DFT results

At the r2SCAN level, ScCu2Ge2 (I4/mmm) shows an avg. Bader vol. (Sc) of 12.0 Å3, an avg. Bader vol. (Cu) of 13.6 Å3 and an avg. Bader vol. (Ge) of 19.5 Å3.
According to WC, TiMnPtIn (F-43m) (remark: doubtful: it includes the strain energy of another functional's geometry) has an enthalpy of formation of -0.31 eV per atom.
In experiments on unstrained Si2N2O (sinoite, Cmc21), the refractive index is 1.74 (at 589 nm, least principal value). At the r2SCAN level, sinoite (disilicon dinitride oxide) (+1.12% shear strain between [001] and [100]) shows a wavenumber of the lowest-lying optical phonon at the Brillouin zone centre (negative if imaginary) of 184.9 cm⁻¹, an ε∞ (isotropic average) of 3.194 and a direction-averaged n(0) of 1.787.
According to r2SCAN with HSE06 band edges, O vacancy in SrAu2O4 (I41/a) has a zero-phonon energy for hole capture at a centre of charge -1 of 2.47 eV, a structural relaxation energy after a defect of charge -1 captures a hole of 0.36 eV, an average phonon energy ⟨ħω⟩ for hole trapping at a defect of charge -1 of 41 meV, a lower bound to the Huang-Rhys S factor for hole capture at a centre in charge state -1 of 8.7, a classical barrier for nonradiative hole capture in charge state -1 of 3.11 eV and an emission maximum assuming radiative hole capture by a center of charge -1 of 2.11 eV.
At the r2SCAN+rVV10 level, magnesium telluride (P63/mmc) (temperature: 300) shows a maximum directional lattice thermal conductivity at room temperature from the Boltzmann transport equation with r2SCAN of 2.59 W/m·K, a κL (avg., isotopically pure, 300 K, r2SCAN-BTE) of 2.34 W/m·K, a r2SCAN BTE 4ph share of heat-carrying phonon scattering at room temperature of 9.4 %, a phonon mean free path at 50% cumulative lattice thermal conductivity at room temperature (BTE, r2SCAN) of 16.6 nm, a lattice contribution to the thermal conductivity along a at room temperature (Boltzmann transport, r2SCAN functional) of 2.17 W/m·K and a κ_lat,b (300 K, BTE, r2SCAN) of 2.17 W/m·K.
At the Tersoff (force field) level, 10H-silicon carbide (P3m1) (-0.5% uniaxial strain along [0001]) shows an E(ε) − E(0) of 0.432 meV/atom and a stress along the uniaxial loading direction (positive for tension) of -2.678 GPa.
According to r2SCAN, Sr2SbO2Se2 (C2/m) has a ħω_p of 2.03 eV, an rms band velocity at the Fermi level of 3.54 ×10⁵ m/s, a product of resistivity and mean free path of 43.0 ×10⁻¹⁶ Ω m², a lowest plasma frequency ωp of 0.54 eV, a largest principal plasma frequency of 3.13 eV and a ρ × λ (best axis) of 18.1 ×10⁻¹⁶ Ω m².
According to SevenNet-0+D3(BJ) (machine-learned potential), Sn2S3Se (P-1) has a V/N of 23.3 Å^3/atom.
According to PBEsol, Cd substituting for Pd in PdAuAgIn (I-4m2) (12.5% Cd) has a DOS within ~0.4 eV of EF of 0.350 states/eV per atom.
At the r2SCAN+rVV10 level, cubic ZrC (100)/monoclinic TaAs2 (20-1) shows a separation work of 1.66 J/m^2, a d_min (film–substrate) of 2.07 angstrom and a CPD of -0.974 eV.
At the r2SCAN+rVV10 level, CaYAgTe2Se (Cmcm) shows an yttrium electric field gradient (Vzz) of 1.91 ×10²¹ V/m², an Y quadrupolar asymmetry parameter ηQ of 0.85, a tellurium electric field gradient (Vzz) of 14.1 ×10²¹ V/m², a Te quadrupolar asymmetry parameter ηQ of 0.02, a selenium electric field gradient (Vzz) of -8.39 ×10²¹ V/m² and a Se quadrupolar asymmetry parameter ηQ of 0.52.
According to HSE06 with spin–orbit coupling, electrons in Sr3Ca3SnS8 (R-3m) has a thermopower S with 1e+18 carriers/cm³ at 600 K of -460 μV/K, a thermopower S with 1e+19 carriers/cm³ at 600 K of -266 μV/K and a thermopower S with 1e+20 carriers/cm³ at 600 K of -103 μV/K.
At the r2SCAN with HSE06 band edges level, a missing oxygen atom (VO) in GaAlO3 (R32) (site 9e at 0.71 0 0.5) shows a ZPL of the conduction-band-to-defect transition (initial charge state +1) of 3.03 eV, a dFC (electron capture, initial charge state +1) of 1.71 eV, a ⟨ħω⟩ (e⁻ capture, initial q = +1) of 51 meV, a lower bound on the electron–phonon coupling strength (Huang–Rhys S) for electron capture at defect charge +1 of 33.5, a classical electron capture barrier ΔEb (initial charge +1) of 0.26 eV and a PL peak position for radiative electron capture by the +1 charge state of 1.32 eV.
At the r2SCAN level, TbZn12 (I4/mmm) shows a (ρλ)_max (worst transport axis) of 20.2 ×10⁻¹⁶ Ω m².
At the PBEsol+DMFT at 600 K with a fixed double counting, paramagnetic level, Ti3Co3GaGe2 (P-62m) (double counting: fixed, bands: pbesol, kelvin: 600) shows a DMFT spectral gap in the paramagnetic state of 0.0 eV, a DMFT mass enhancement 1/Z of 1.62, a coefficient of the T-linear electronic heat capacity per formula unit in DMFT of 39.0 mJ/(mol K²), a largest long-lived local moment of the paramagnet along a single axis from dynamical mean-field theory of 0.48 μB and a max. local √⟨m_z²⟩ (DMFT) of 1.63 μB.
At the mBEEF level, HfMoNiGa5 (Pmm2) (remark: doubtful: it includes the strain energy of another functional's geometry) shows an enthalpy of formation of -0.32 eV per atom.